DFT results

Calculations on substitutional F on the O site in C-type Y$_2$O$_3$ with DFT-HSE06 (remark: shallow levels aren't counted) yield a max. stable charge state of 1 e and a lowest stable charge state q$_{min}$ of -1 e.
Calculations on orthorhombic Mn$_5$TeCl$_9$ in P2$_1$2$_1$2, orthorhombic with r2SCAN+rVV10 yield a formation energy per atom of -1.50 eV per atom.
Calculations on cubic UO in Fm-3m, cubic with optB88-vdW yield a magnetic moment per atom of 1.03 μ_B/atom.
Calculations on conduction electrons in tetragonal Mg$_2$CdZn$_2$Te$_5$ in I-4m2, tetragonal with r2SCAN + SOC yield a Seebeck coefficient at 300 K and a carrier concentration of 1e+18 cm⁻³ of -256 uV/K, a Seebeck coefficient at 300 K and a carrier concentration of 1e+19 cm⁻³ of -96 uV/K and a Seebeck coefficient at 300 K and a carrier concentration of 1e+20 cm⁻³ of -25 uV/K.
With DFT-r2SCAN, we obtain for tetragonal CoPt$_4$Be in P4/mmm, tetragonal a Co-site V$_{zz}$ of -6.39 ×10²¹ V/m², an asymmetry parameter of the electric field gradient at Co of 0.00, an absolute value of the nuclear quadrupole coupling constant of cobalt of 64.9 MHz, a highest Co NQR frequency of 13.9 MHz, a Be-site V$_{zz}$ of -0.08 ×10²¹ V/m² and an asymmetry parameter of the electric field gradient at Be of 0.00.
Calculations on tetragonal BeGa$_2$S$_4$ in I-4, tetragonal with r2SCAN + SOC yield a valence-band spin-orbit splitting Δ$_{SO}$ of 0.082 eV, an energy separation of the spin-split valence bands of 0.00 meV and a conduction-band spin splitting Δ$_c$ of 0.00 meV.
With r2SCAN shifted to the HSE06 gap, we obtain for SrEuHf2O6 in Cmmm a theoretical excess of the optical onset over the energy gap of 0.14 eV, a direct absorption edge (α = 10 μm⁻¹) of 7.03 eV, a direct absorption coefficient at 589 nm of 0.00 per μm and an ideal solar cell efficiency η (thickness L = 0.5 μm, direct absorption) of 13.2 %.
Calculations on a Hf(0001) coating on Ga-terminated 211 MAX-type Ti$_2$GaC(0001) with r2SCAN+rVV10 (remark: this method failed its lab check) yield a W$_{sep}$ of 3.84 J/m^2 and a metal–substrate work of adhesion W$_a$ (not exceeding 2σ_metal) of 3.84 J/m^2.
With DFT-PBEsol, we obtain for the neutral Ti vacancy in monoclinic MgHfTi$_2$O$_7$ in C2, monoclinic (33-atom cell, from the pure elements) a defect formation energy of 16.06 eV.
Calculations on orthorhombic Ca$_3$Mg$_4$Ag$_4$ in Immm, orthorhombic with DFT-r2SCAN yield a cell volume per atom of 24.2 Å3/atom.
With r2SCAN+U+rVV10, we obtain for CdI2-type VCl$_2$ an average Bader volume of V of 11.2 Å^3 and an average Bader volume of Cl of 26.7 Å^3.
With r2SCAN+rVV10 with HSE06 band edges, we obtain for a P-on-Zn antisite defect in orthorhombic Sr$_2$ZnP$_2$ in Ibam, orthorhombic (remark: further charges may be stable) a zero-phonon transition energy for hole capture by the q = 0 defect of 0.74 eV, a reorganization energy for hole capture by the q = 0 defect of 0.50 eV, an average phonon energy for hole capture in charge state 0 of 28 meV and a classical hole capture barrier from the configuration coordinate diagram (initial charge 0) of 0.03 eV.